Calculated properties

At the r2SCAN+rVV10 level, AgCuI2 (space group Pmn21) shows an E above hull of 30 meV/atom, an E_coh of 2.75 eV per atom, a density of 5.83 g/cm^3 and a formation energy E_f calculated with spin–orbit coupling (SOC) of -0.186 eV per atom. At the DFT-r2SCAN level, MgScAlS4 (space group Imma) shows a band gap pressure coefficient of -3.7 meV/GPa, a calculated dE_g/d ln V of 0.32 eV, a calculated derivative of the smallest direct gap with respect to ln V of 0.32 eV and a hydrostatic bulk modulus of 85.2 GPa. According to DFT-r2SCAN, Ca1 Ir2 Si1 (space group I4₁/amd) has a net magnetization of 0.03 μ_B/atom. At the r2SCAN+rVV10 level, H2 In2 O11 S1 Te2 (space group C2/c) shows an electron density-of-states effective mass of 1.0 m₀, a CB effective density of states at room temperature of 2.6e+19 cm^-3, an energy distance from the lowest conduction band to the next of 0.24 eV, a mh* of 5.5 m₀, a DOS effective mass m*_DOS (holes) of 5.2 m₀ and a Nv at room temperature of 2.9e+20 cm^-3. According to r2SCAN+rVV10, NaTl2GaI4 (space group P2/m) has a ΔE(VB1–VB2) of 1.47 eV. At the r2SCAN+rVV10 level, Bi6 Ni1 Pt1 (space group C2/m) shows a DOS at EF of 0.55 per eV per atom. At the r2SCAN+rVV10 level, Cu2 Si1 Te3 (space group Cc) shows a root-mean-square displacement of Cu along one axis at 298 K of 0.125 angstrom, a root-mean-square displacement of Si along one axis at 298 K of 0.100 angstrom and a root-mean-square displacement of Te along one axis at 298 K of 0.101 angstrom. According to r2SCAN+U, F6 Mn1 Zn1 (space group R-3) (T = 600 K) has a size of cubic forces relative to harmonic forces in per cent for classical thermal motion of 25, a 100 × τ_4ph⁻¹/τ_total⁻¹ for heat-carrying modes of 20 and a percent of lattice heat conduction due to interband phonon tunneling of 18.